Calculated properties

Calculations on monoclinic sodium strontium bismuth selenide (NaSrBiSe₃) [P2₁/m] with r2SCAN+rVV10 shifted to the HSE06 gap yield a long-wavelength limit of the optical refractive index n∞ of 2.76, an optical permittivity ε_opt of 7.59, a refractive index at 589 nm of 3.12, a long-wavelength birefringence of 0.144, a birefringence value (Δn) at λ = 589 nm of 0.265 and an absorption threshold for vertical transitions at α = 1 μm⁻¹ of 2.44 eV.